## AlB2-type yttrium disilicide
PET-MAD-S 1.6 (machine-learned potential) results
unit cell volume (Z = 1): 57.56 Å³
volume per atom: 19.19 Å³

## ZrSn₂SiO₈ (C2/m, #12)
MACE-MPA-0 (machine-learned potential) results
unit cell volume: 275.8 Å³
number of atoms in the cell: 24

## PaSc₃Os₄ (Im-3m, #229)
r²SCAN results
unit cell volume: 279.0 Å³
number of atoms in the cell: 16

## Sc₃AlO (Pm-3m, #221)
PBEsol results
unit cell volume: 81.57 Å³
number of formula units Z: 1

## BaZnFeH6 (F-43m)
PBE results
unit cell volume: 382.5 Å³
number of atoms in the cell: 36

## ordered Cd₀.₅Zn₀.₅S (P-4m2, #115)
PBEsol results
unit cell volume: 174.5 Å³
number of atoms in the cell: 8

## AgGaClBr₃ (P1, #1)
PBEsol results
unit cell volume (Z = 1): 187.0 Å³

## Co₃Ag₂Cu (C2/m, #12)
SevenNet-0 (machine-learned potential) results
remark: doubtful: it relaxed to a cell whose proportions differ from the given one's by over 8%
unit cell volume (Z = 2): 160.0 Å³
volume per atom: 13.33 Å³

## Sc₂O (P6₃mc, #186)
MACE-MPA-0 (machine-learned potential) results
unit cell volume (Z = 2): 94.05 Å³

## marcasite chromium diantimonide
MACE-MPA-0 (machine-learned potential) results
unit cell volume: 137.1 Å³
number of atoms in the cell: 6

## Mn₂Cu₉Bi₃ (Amm2, #38)
PBE results
unit cell volume: 460.9 Å³
number of atoms in the cell: 28

## Ta₃CrFe₄Sb₄ (P-43m, #215)
r²SCAN results
unit cell volume: 206.0 Å³
number of formula units Z: 1
volume per atom: 17.17 Å³

## RbFeBr₃ (Ibam, #72)
r²SCAN results
unit cell volume: 579.6 Å³
number of atoms in the cell: 20

## SiGe (I-4m2, #119)
LDA results
unit cell volume: 65.54 Å³
number of formula units Z: 2

## Ti₂NbSb (P4/mmm, #123)
PBEsol results
unit cell volume (Z = 1): 70.26 Å³
volume per atom: 17.56 Å³

## antiperovskite Ni₃InN
PET-OMAD-S (machine-learned potential) results
unit cell volume: 55.76 Å³
number of formula units Z: 1